YB2C2 [P4/mbm] / r²SCAN with spin–orbit coupling (remark: The undoped crystal's own electrons and holes change the coefficient by 10 μV/K or more up to 10²¹ per cm³ at 300 K, up to 10²¹ at 600 K and up to 10²¹ at 900 K, and the second set's often at heavier doping and lower temperature too. Those values, of which some even have their sign reversed, hang on the overlap, and on giving electrons and holes the same relaxation time. r2SCAN can close a real gap. HSE06 gives these bands no gap) / undoped thermopower S at 300 K with relaxation time inversely proportional to the DOS -4 μV K⁻¹ / undoped thermopower S at 600 K with relaxation time inversely proportional to the DOS -4 μV K⁻¹ / undoped thermopower S at 900 K with relaxation time inversely proportional to the DOS -2 μV K⁻¹
AgAsS2 [R-3] / r²SCAN with spin–orbit coupling / undoped thermopower S at 900 K with relaxation time inversely proportional to the DOS -326 μV K⁻¹